Calculated properties

Task: estimate the r²SCAN+rVV10 result for Sr₂HgAs₂ in Cmc2₁, No. 36.
Answer: mean atomic volume 28.4 Å^3/atom